DFT results

Y$_{4}$InTe$_{3}$ (space group Cmmm) was studied in r2SCAN+rVV10, where its volumetric mass density equals 6.01 g/cm3, its decomposition energy ΔE$_{d}$ (compound minus competing phases) equals 19 meV atom⁻¹, its cohesive energy per atom equals 4.77 eV per atom and its total DOS at the Fermi energy equals 0.39 per eV per atom.
Within r2SCAN, Cr$_{3}$Ru (space group P4/mmm) is found to have a formation energy from the elements of 0.12 eV per atom.
TiMoB$_{3}$ (space group Cmcm) was studied in r2SCAN, where its L* equals 78, its a* coordinate in CIELAB color space equals 2, its b* equals 3 and its chroma C* equals 4.
Within r2SCAN, ordered AgCd$_{0.5}$Zn$_{0.5}$F$_{4}$ (space group P-1) is found to have an E above hull of 45 meV atom⁻¹, a cohesive energy per atom of 3.17 eV per atom and a volumetric mass density of 5.36 g/cm3.
KTl$_{3}$Cr$_{2}$V$_{2}$Cl$_{10}$F$_{2}$ (space group P1) was studied in r2SCAN, where its maximum local magnetic moment equals 3.02 μ_B, its saturation magnetisation μ_0M_s equals 0.00 T and its magnetic energy difference ΔE = E$_{other}$ − E$_{FM}$ (lowest-energy other order) equals -88 meV per magnetic atom.
Li3Y(BO3)2 (space group P21/c) was studied in r2SCAN (remark: without LO-TO splitting), where its highest-frequency Γ mode without LO–TO splitting equals 1389 cm-1.
Substitutional In on the Sb site in Sc$_{10}$Sn$_{3}$Sb$_{3}$ (space group P31m) (1-in-9 replacement) was studied in r2SCAN, where its lattice parameter a equals 8.423 angstrom, its c lattice constant equals 6.034 angstrom, its ⟨d⟩ from the doped site to its 11 NNs equals 3.121 angstrom and its per-atom volume change ΔV/V$_{0}$ equals 0.284 %.
Ba2RhIr3Sn4 (space group P-4m2) was studied in r2SCAN, where its elastic modulus c$_{11}$ equals 135 GPa, its elastic modulus c$_{12}$ equals 77.2 GPa, its elastic modulus c$_{13}$ equals 90.5 GPa, its elastic modulus c$_{33}$ equals 129 GPa, its elastic modulus c$_{44}$ equals 37.9 GPa and its elastic modulus c$_{66}$ equals 23.4 GPa.
Within r2SCAN, Y$_{2}$AgGa$_{3}$ (space group P3m1) is found to have a reflectivity (450 nm) of 52 %, a reflectivity (550 nm) of 59 %, a reflectivity (633 nm) of 60 % and a reflectivity (650 nm) of 59 %.
Fe6GeTe6S2 (space group C222) was studied in r2SCAN, where its maximum local magnetic moment equals 3.06 μ_B, its saturation magnetisation μ_0M_s equals 0.00 T, its abs(P(E$_{F}$)) equals 0.00 % and its magnetic energy difference ΔE = E$_{other}$ − E$_{FM}$ (lowest-energy other order) equals -263.4 meV per magnetic atom.
Np2C3 (space group I-43d) was studied in r2SCAN, where its plasma energy ħω_p equals 1.12 eV, its square root of the mean-square Fermi velocity equals 1.29 ×10⁵ m/s and its ρ$_{0}$ × λ equals 53.2 ×10⁻¹⁶ Ω m².
Sr2Mg17 (space group P63/mmc) (at 600 K) was studied in r2SCAN, where its median MFP of heat-carrying phonons equals 13 nm, its median group speed of heat-conducting phonon modes equals 3.1 km s⁻¹ and its median relaxation time of heat-carrying phonons equals 3.7 ps.
Within HSE06, RhAuCuZn (space group Pmmm) (remark: doubtful: it includes the strain energy of another functional's geometry) is found to have a formation energy from the elements of -0.24 eV per atom.
Within HSE06, Na$_{2}$Mn$_{3}$O$_{7}$ (space group P-1) is found to have a calculated energy gap of 3.43 eV.
A H interstitial defect in HgBeS$_{2}$ (space group I-42d) was studied in r2SCAN with HSE06 band edges, where its number of unpaired electrons (q = +1) equals 0.00, its number of unpaired electrons (q = 0) equals 1 and its number of unpaired electrons (q = -1) equals 0.00.
KAgTiF$_{6}$ (space group P312) was studied in SevenNet-0+D3(BJ) (machine-learned potential), where its Hill-averaged shear modulus G$_{H}$ equals 7.27 GPa, its Young's modulus (Voigt–Reuss–Hill average) equals 19.78 GPa, its elastic stiffness coefficient c$_{11}$ equals 47.40 GPa, its elastic stiffness coefficient c$_{12}$ equals 34.88 GPa, its elastic stiffness coefficient c$_{13}$ equals 16.59 GPa and its elastic stiffness coefficient c$_{33}$ equals 19.58 GPa.